Calculated properties

Q: What does HSE06 + spin-orbit coupling give for conduction-band electrons in LuO2H2Cl [P2_1/m, No. 11]?
A: The (S²σ/τ)_max at T = 300 K is 4.2 ×10¹⁰ W/(m K² s), the (S²σ/τ)_max at T = 600 K is 12 ×10¹⁰ W/(m K² s) and the (S²σ/τ)_max at T = 900 K is 23 ×10¹⁰ W/(m K² s).

Q: What does r²SCAN+rVV10 give for a-Si0.85B0.15O1.76N0.11 (remark: a learned potential made the glass)?
A: The gravimetric density is 2.200 g/cc, the Young's modulus is 67.529 GPa, the avg. CN of cations is 3.851, the mean bond distance is 1.600 angstrom and the ΔEf is -2.770 eV atom⁻¹.

Q: What does GGA-PBEsol give for L12 MnZn3 [Pm-3m]?
A: The plasma energy ħω_p per spin is 2.6 eV, the DOS at EF per spin channel is 0.19 per eV per atom, the λep in each spin channel is 0.17 and the transport electron-phonon coupling constant for each spin channel is 0.19.

Task: estimate the r²SCAN+rVV10 result for Nb22S36F7 [Cm].
Answer: volumetric mass density 3.73 g/cc, decomposition energy (negative if stable) 47 meV per atom and crystal binding energy relative to isolated atoms 5.62 eV atom⁻¹

Q: What does r2SCAN meta-GGA give for MgBiO3 [R-3, No. 148]?
A: The average QTAIM atomic volume of Bi is 15.5 Å3, the average QTAIM atomic volume of Mg is 5.0 Å3 and the average QTAIM atomic volume of O is 15.6 Å3.

Q: What does r²SCAN+rVV10 give for a-Al2O3–HfO2–La2O3 (29 mol% Al2O3, 55.1 mol% HfO2, 15.9 mol% La2O3) (remark: a learned potential made the glass)?
A: The gravimetric density is 6.621 g/cc, the Young's modulus is 127 GPa, the avg. CN of cations is 5.83, the mean bond distance is 2.123 angstrom and the ΔEf is -3.57 eV atom⁻¹.

Task: estimate the r²SCAN+rVV10 result for the (10-14) LiGe2As3O12 surface [R-3c, No. 167].
Answer: surface semilocal IP 8.01 eV and surface χ (semilocal DFT) 4.94 eV

Q: What does r2SCAN meta-GGA give for BaZn2Ga3 [P6/mmm]?
A: The principal component of the electric field gradient at the barium site is 5.65 ×10²¹ V/m², the asymmetry parameter η of the Ba EFG tensor is 0.00, the absolute value of eQV_zz/h at the barium nucleus is 32.2 MHz, the highest NQR transition frequency for Ba is 16.1 MHz, the principal component of the electric field gradient at the zinc site is -3.71 ×10²¹ V/m² and the asymmetry parameter η of the Zn EFG tensor is 0.00.

Task: estimate the r2SCAN meta-GGA result for ZrZn2In [P4/mmm].
Answer: reflectivity at 450 nm 50 %, reflectivity at 550 nm 50 %, reflectivity at 633 nm 42 % and reflectivity at 650 nm 41 %

Q: What does HSE06 hybrid DFT give for a Ba vacancy (VBa) in ZnCaBaP2 [Cmc2_1, No. 36] (remark: further charges may be stable)?
A: The (2+/2−) thermodynamic transition level above the valence band edge is 0.16 eV and the (2+/2−) thermodynamic transition level below the conduction band edge is 1.04 eV.

Task: estimate the a dielectric-dependent hybrid + spin-orbit coupling result for BaTiO3/Ba0.5Sr0.5HfO3 on SrZr0.5Sn0.5O3(001) (remark: this method failed a lab check: barrier for electrons).
Answer: conduction band offset of Ba0.5Sr0.5HfO3 with respect to BaTiO3 2.14 eV

Task: estimate the r²SCAN's bands fitted to HSE06's (with spin-orbit coupling) result for Au3Zn2CuSi2Te8 [P-4, No. 81] (temperature: 600, bands: hse06, carriers: holes, doping: 19).
Answer: Eg used (HSE06+SOC) 0.74 eV

Task: estimate the GGA-PBEsol result for LuCoBN [P4/nmm].
Answer: lowest zone-center optical phonon frequency (negative if imaginary) 112.5 1/cm, e-ph resistivity at 300 K (I ∥ ab) 11.87 uOhm cm, ρc (phonon-limited, 300 K) 13.22 uOhm cm, electron-phonon mass enhancement parameter λ 0.116 and electronic mean free path ℓ at 300 K 22.08 nm

Q: What does r2SCAN meta-GGA give for Zn6Mg2Ba [Immm, No. 71]?
A: The ε″ (interband, 3 eV) is 9.4 and the ε″ (interband, 5 eV) is 3.4.

Q: What does vdW-DF3-opt2 give for Al3NPAs [Imm2, No. 44] ((001)-plane biaxial strain: -3%, cell clamped out of plane)?
A: The E_strain is 24.96 meV per atom and the mean in-plane stress (negative in compression) is -8.138 GPa.

Task: estimate the DD-RSH-CAM result for In on the Ca site (InCa) in InCa3P3 [Pnma, No. 62] (on the 4c site with fractional coordinates (0.27, 0.25, 0.29)) (remark: further charges may be stable).
Answer: (+/0) thermodynamic transition level above the valence band edge 1.34 eV, (+/0) thermodynamic transition level below the conduction band edge 0.48 eV, (0/−) thermodynamic transition level above the valence band edge 1.51 eV and (0/−) thermodynamic transition level below the conduction band edge 0.31 eV

Task: estimate the MACE-MPA-0 (machine-learned potential) result for GaAu2Y3 [P4/mmm, No. 123] (ε_[100] = -0.75%, uniaxial).
Answer: lowest zone-center optical phonon frequency (negative if imaginary) 42.22 1/cm

Q: What does r²SCAN+rVV10 give for InSe on GeI2?
A: The binding energy between the layers is 10.8 meV/Å², the interlayer distance d is 3.61 angstrom and the interfacial dipole step ΔV is 0.0707 eV.

Q: What does GGA-PBEsol give for Ni3IrCa2P4 [P-4m2, No. 115]?
A: The volumetric mass density is 6.591 g/cc, the average nearest-neighbor distance is 2.415 angstrom, the unit cell dimension a is 3.937 angstrom, the lattice parameter c is 9.303 angstrom and the mean distance d_avg of the 4 nearest atoms from the Ir site is 2.362 angstrom.

Q: What does r2SCAN meta-GGA give for AlAgZr2 [Pmmm, No. 47]?
A: The maximum ρλ over the transport axes is 23.4 ×10⁻¹⁶ Ω m².

Task: estimate the r²SCAN+U+rVV10 result for FeTlRb2Cl6 [R-3m, No. 166].
Answer: electron DOS effective mass 29 m_e, effective density of states at the conduction band edge at 300 K 3.9e+21 per cm³, E(next same-spin CB) − E(lowest CB) 0.00 eV, mh 0.61 m_e, effective hole mass for density of states calculations 1.3 m_e and effective density of states in the valence band at 300 K 3.7e+19 per cm³

Q: What does r2SCAN meta-GGA give for a-Al2O3 with a crystalline NbRu metal gate, with 4.5 O/nm² at the interface (remark: a learned potential made the glass; this method failed its lab check)?
A: The EWF is 4.634 eV.

Q: What does r2SCAN meta-GGA give for Bi2Ti2CaO [P4/mmm, No. 123]?
A: The plasma energy is 1.59 eV, the √⟨v_F²⟩ is 2.99 ×10⁵ m/s and the interconnect figure of merit ρλ is 62.7 ×10⁻¹⁶ Ω m².

Task: estimate the r2SCAN meta-GGA result for TaHf2C2 [C2/c, No. 15].
Answer: stiffness matrix element C11 434 GPa, stiffness matrix element C12 99.7 GPa, stiffness matrix element C13 135 GPa, stiffness matrix element C22 336 GPa, stiffness matrix element C23 103 GPa and stiffness matrix element C33 418 GPa

Task: estimate the HSE06 hybrid DFT result for the vacancy-H pair (V_Cd–H_i) in cubic cadmium telluride.
Answer: (+/−) thermodynamic transition level above the valence band edge 0.29 eV and (+/−) thermodynamic transition level below the conduction band edge 1.22 eV

Task: estimate the r2SCAN meta-GGA result for Cr3V2Ge [P6_3/mmc, No. 194].
Answer: net spin moment 0.00 μ_B/atom

Task: estimate the HSE06 + spin-orbit coupling result for Al0.75Ga0.25P/Al0.9375Ga0.0625P on GaP(110).
Answer: conduction band offset of Al0.9375Ga0.0625P with respect to Al0.75Ga0.25P -0.104 eV, valence band offset of Al0.75Ga0.25P with respect to Al0.9375Ga0.0625P 0.100 eV, theoretical bandgap of Al0.75Ga0.25P 2.196 eV and theoretical bandgap of Al0.9375Ga0.0625P 2.192 eV

Task: estimate the SevenNet-0 (machine-learned potential) result for NaAgF2 [Pmma].
Answer: lowest zone-center optical phonon frequency (negative if imaginary) 43.63 1/cm

Q: What does r²SCAN+rVV10 give for Bi5MnNd3 [P6_3/mcm, No. 193]?
A: The small-sphere absorption in water over the 400–700 nm range is 13 μm²/μm³ and the small-sphere absorption in water over the 700–1350 nm range is 5.1 μm²/μm³.

Task: estimate the r2SCAN meta-GGA result for the (001) Sn9TiZr6Ca16N32 surface [C2/m, No. 12].
Answer: surface formation energy 0.95 J/m2

Q: What does r²SCAN+U give for Sr2ScMoO6 [P21/c]?
A: The principal component of the electric field gradient at the strontium site is -4.06 ×10²¹ V/m², the asymmetry parameter η of the Sr EFG tensor is 0.75, the absolute value of eQV_zz/h at the strontium nucleus is 30.0 MHz, the highest NQR transition frequency for Sr is 4.76 MHz, the principal component of the electric field gradient at the scandium site is 2.82 ×10²¹ V/m² and the asymmetry parameter η of the Sc EFG tensor is 0.38.

Task: estimate the r²SCAN+rVV10 result for Cd6Sr11Sb12 [C2/m, No. 12].
Answer: convex hull distance ΔE_hull 0.0 meV per atom, crystal binding energy relative to isolated atoms 3.16 eV atom⁻¹, volumetric mass density 5.51 g/cc and formation energy per atom including spin-orbit coupling -0.991 eV atom⁻¹